Simulation summary

We ran r²SCAN on the (010) Cs$_{3}$NaPb$_{4}$ surface (space group No. 63) (Cs-terminated, with 2 Pb beneath) and found that its surface energy is 0.2 J/m². We ran r²SCAN on Gd4Al4O11 (space group Pm) (at 300 K) and found that its cubic forces at classical thermal displacements percent of harmonic is 12, its four phonon percent of heat carrying phonons scattering is 5 and its tunnelling percent of conductivity is 10. When Li$_{3}$Zn (space group No. 225) is calculated with HSE06, the density of states within about 0.2 eV of the Fermi level is 0.393 states/eV per atom and the mean Fermi velocity is 8.588 10⁵ m/s. In the lab, SmTe (Fm-3m) shows a Debye temperature of 151 K (NaCl type, 298 K, diffraction, X-ray Debye-Waller factors). We ran B3LYP on B1 samarium(II) telluride (valence configuration includes 4f) and found that its Debye temperature is 185 K.